Calculated properties

At the r2SCAN+SOC level, Na₂CuAsSe₄ (I-42m) (on the lattice of Na2CuAsS4) shows a computed E_g^dir of 0.586 eV.
At the HSE06 level, C₂₄H₃₂FeN₈O₄ (P-1) shows a computed electronic band gap of 3.2 eV.
According to r2SCAN and r2SCAN+rVV10, ZnIn₄P₄S (R3m) has a largest electro-optic tensor element r_ij of 3.14 pm/V, a maximum electro-optic figure of merit n³r of 78.5 pm/V and a highest n³r normalized by the relative permittivity in the field direction of 6.80 pm/V.
At the r2SCAN level, a (110) slab of ruthenium monoboride (RuB) (I4₁md) (5.0 Å film) shows a γ_surf of 3.2 J/m^2.
According to r2SCAN, YCu₂Sn₂ (P4/nmm) (+1% biaxial strain in the (001) plane) (remark: doubtful) has a density of electronic states g(E) within roughly 0.2 eV on either side of the Fermi level of 0.294 states/eV per atom.
According to r2SCAN+rVV10, C₂₀H₁₈F₄N₂NiO₆ (P-1) has a net magnetization of 0.0 Bohr magnetons per atom.
At the r2SCAN level, Ta₃W₁₂MoN₂₄ (P-31m) shows a heat of formation of -0.7 eV/atom.
According to r2SCAN, CuGePS (R3m) has a percent expansion of the a axis for 1% volume expansion of 0.36 and a percent c-axis strain at 1% volumetric strain of 0.29.